| crystal | symmetry | method | result |
|---|---|---|---|
| Sc3Ni8Ir | R3m | r2SCAN meta-GGA | energy above the convex hull 46 meV per atom; cohesive energy of the solid 5.12 eV atom⁻¹; N(E$_F$) 0.85 per eV per atom; bare Sommerfeld coefficient 23.9 mJ/(mol K²); volumetric mass density 8.51 g/cc; formation enthalpy with spin-orbit coupling -0.415 eV atom⁻¹ |
| La$_2$MgIr$_2$Al | Ibam, No. 72 | r2SCAN meta-GGA | energy above the convex hull 36 meV per atom; cohesive energy of the solid 5.30 eV atom⁻¹; N(E$_F$) 0.62 per eV per atom; bare Sommerfeld coefficient 8.76 mJ/(mol K²); volumetric mass density 8.96 g/cc; formation enthalpy with spin-orbit coupling -0.720 eV atom⁻¹ |
| Y$_3$MgAl$_2$ | P$\bar{3}$m1, No. 164 | r2SCAN meta-GGA | energy above the convex hull 9 meV per atom; cohesive energy of the solid 3.91 eV atom⁻¹; N(E$_F$) 0.49 per eV per atom; bare Sommerfeld coefficient 6.96 mJ/(mol K²); volumetric mass density 3.90 g/cc |
| Zr$_2$IrAl | P2$_1$/m, No. 11 | r2SCAN meta-GGA | energy above the convex hull 79 meV per atom; cohesive energy of the solid 6.28 eV atom⁻¹; N(E$_F$) 0.74 per eV per atom; bare Sommerfeld coefficient 7.00 mJ/(mol K²); volumetric mass density 8.71 g/cc; formation enthalpy with spin-orbit coupling -0.756 eV atom⁻¹ |
| Fe$_2$CoAlC | P4/mmm, No. 123 | r2SCAN meta-GGA | energy above the convex hull 200 meV per atom; cohesive energy of the solid 5.09 eV atom⁻¹; N(E$_F$) 0.59 per eV per atom; bare Sommerfeld coefficient 6.90 mJ/(mol K²); volumetric mass density 6.43 g/cc |
| CaMg$_2$Ga | P4/nmm, No. 129 | r2SCAN meta-GGA | energy above the convex hull 41 meV per atom; cohesive energy of the solid 2.35 eV atom⁻¹; N(E$_F$) 0.40 per eV per atom; bare Sommerfeld coefficient 3.76 mJ/(mol K²); volumetric mass density 2.66 g/cc |
| YRuSn$_3$ | I4mm, No. 107 | r2SCAN meta-GGA | energy above the convex hull 172 meV per atom; cohesive energy of the solid 4.36 eV atom⁻¹; N(E$_F$) 0.37 per eV per atom; bare Sommerfeld coefficient 4.35 mJ/(mol K²); volumetric mass density 7.47 g/cc; formation enthalpy with spin-orbit coupling -0.318 eV atom⁻¹ |
| NaRhTeO$_6$ | P$\bar{3}$1c, No. 163 | r2SCAN meta-GGA | energy above the convex hull 80 meV per atom; cohesive energy of the solid 3.95 eV atom⁻¹; N(E$_F$) 0.18 per eV per atom; bare Sommerfeld coefficient 3.78 mJ/(mol K²); volumetric mass density 4.95 g/cc; formation enthalpy with spin-orbit coupling -1.078 eV atom⁻¹ |